Formula; Space group; Method; Result
La17Se24; I-4; DFT-r2SCAN; "cell volume V (82 atoms) 2265 Å³; volume per atom 27.62 Å³"
ordered AlSe0.5S0.5; P3m1; MACE-MPA-0+D3(BJ) (machine-learned potential); "cell volume V 187.5 Å³; number of atoms in the cell 8"
PbSnSe2; R-3m; MS2; cell volume V (hexagonal axes, 12 atoms) 331.1 Å³
Cu5Ag4; I4/mmm; DFT-PBEsol; "cell volume V (18 atoms) 247.2 Å³; volume per atom 13.73 Å³"